Calculations on the complex formed by a C dopant on an O site and an O vacancy (CO–VO) in monoclinic hafnium oxide with HSE06 hybrid DFT (remark: C_O–v_O(+8) may not be converged; C_O–v_O(+6) may not be converged) yield a transition level (8+/6+) above E_v of 1.19 eV and a transition level (8+/6+) below E_c of 4.50 eV.